DFT results

MgPd7Te2 in I4/mmm
functional: DFT (r2SCAN)
real relative permittivity (n² − k²) at 633 nm: -9.4
imaginary part of the dielectric constant at a wavelength of 633 nm: 25

InAl4SbAs4 in Imm2
functional: DFT (PBEsol)
remark: doubtful
static relative permittivity: 13.1